First-principles data

Q: What does r2SCAN, for the best-conducting or the mean polarisation give for Cd1 Rh1 Sr2 [Fm-3m] (remark: above a zero of ε1 at 4.10 eV that is too damped to count)?
A: The first plasmon energy E$_p$ (best-conducting or mean polarisation) is 8.67 eV.

Q: What does r2SCAN, for the best-conducting or the mean polarisation give for Ho5 Tl4 [P6$_3$/mcm] (remark: above a zero of ε1 at 0.53 eV that is too damped to count)?
A: The first plasmon energy E$_p$ (best-conducting or mean polarisation) is 11.47 eV.

Q: What does r2SCAN, for the best-conducting or the mean polarisation give for C4 Ca3 Rh1 [C2/m] (remark: above a zero of ε1 at 0.99 eV that is too damped to count)?
A: The first plasmon energy E$_p$ (best-conducting or mean polarisation) is 11.29 eV.

Q: What does r2SCAN, for the best-conducting or the mean polarisation give for Mg6AgZn3 [P63mc]?
A: The first plasmon energy E$_p$ (best-conducting or mean polarisation) is 10.85 eV.

Q: What does r2SCAN, for the best-conducting or the mean polarisation give for C3 Mo2 Zr2 [C2/m] (remark: above a zero of ε1 at 2.39 eV that is too damped to count)?
A: The first plasmon energy E$_p$ (best-conducting or mean polarisation) is 21.35 eV.

Q: What does r2SCAN, for the best-conducting or the mean polarisation give for tetragonal perovskite SrNbO$_3$ [I4/mcm]?
A: The first plasmon energy E$_p$ (best-conducting or mean polarisation) is 2.22 eV.

Task: estimate the r2SCAN, for the best-conducting or the mean polarisation result for Bi1 Pt2 Te3 [P-3m1] (remark: above a zero of ε1 at 9.68 eV that is too damped to count).
Answer: first plasmon energy E$_p$ (best-conducting or mean polarisation) 18.09 eV

Q: What does r2SCAN, for the best-conducting or the mean polarisation give for Al1 N4 Nb3 [Pm-3m] (remark: above a zero of ε1 at 3.52 eV that is too damped to count)?
A: The first plasmon energy E$_p$ (best-conducting or mean polarisation) is 15.21 eV.